Computed values

(001)-oriented orthorhombic Sr₃Cu₂Ge₃ surface [No. 63], 7.9 Å film by AM05 → N(E) within ~0.2 eV of EF 0.913 states/eV per atom
La2ZnSb4 [P-4m2] by r2SCAN+rVV10 → mean formation energy of a set of vacancies 1.45 eV